r2SCAN gives YRh2Pb [Fm-3m] a net magnetic moment of 0.83 μB/formula unit.